First-principles data

orthorhombic Sn₄N (Cmmm) by DFT-LDA -> volume of the conventional unit cell 218.3 Å³, number of atoms in the cell 10, volume per atom 21.83 Å³
triclinic ZnVP₂O₇ (P-1) by r2SCAN+U -> volume of the conventional unit cell 244.0 Å³, number of atoms in the cell 22
monoclinic Rb₂O₃(ClO₄) (P2₁/m) by r2SCAN meta-GGA -> volume of the conventional unit cell (Z = 2) 368.4 Å³
RhTe (P63/mmc) by RPBE -> volume of the conventional unit cell (Z = 2) 83.21 Å³